Within r²SCAN, NiLaAs2 in I-4m2 is found to have an unscreened free-electron (Drude) plasma energy of 3.97 eV, an energy of the lowest plasmon mode of 15.39 eV, an opaque-surface solar absorptance α_sol of 52 %, a luminous transmittance T_lum for a 10 nm thin film of 29 %, a hyperbolic spectral bandwidth Δ(ħω) of 0.00 eV and an interband ε2 averaged over 800–2500 nm of 19.